First-principles data

Formula & Symmetry & Functional & Unit cell volume [Å³] & Number of formula units Z \\
\hline
CeMoO$_{4}$Cl & Pc & PBEsol & 419.4 & 4 \\